Calculated properties

Formula, Space group, Case, Method, Result
TlGdS2, R-3m, -, r2SCAN+rVV10, "Pugh ratio (K/G) 1.78; P-wave velocity V_P 3.65 km s⁻¹; speed of sound (transverse waves) 2.07 km s⁻¹; Debye velocity 2.30 km s⁻¹; Debye temp. 230 K; κ_L,min 0.49 W m⁻¹ K⁻¹"
TiCoSi4, R-3m, "(11-20) surface plane, 7.2 Å thin film", PBEsol, vacuum work function 4.63 eV
Cu15Zn4In, P4/mmm, -, r²SCAN, unscreened free-carrier plasma energy ħω_p 8.03 eV; lowest principal unscreened plasma frequency 7.63 eV; position of the lowest plasmon resonance 10.46 eV; plasmonic quality factor −ε_1/ε_2 at 633 nm 3.9; α_s (opaque sample) 18 %; VLT (10 nm film) 50 %
KTlSb2O4, C2, -, r2SCAN shifted to the HSE06 gap, "absorption threshold for vertical transitions at α = 1 μm⁻¹ 3.25 eV; calculated absorption onset relative to the band gap 0.54 eV; absorption threshold for vertical transitions at α = 10 μm⁻¹ 3.88 eV; optical absorption coefficient for vertical transitions at a wavelength of 589 nm 0.00 per μm; ideal solar cell efficiency η (thickness L = 0.5 μm, direct absorption) 2.2 %"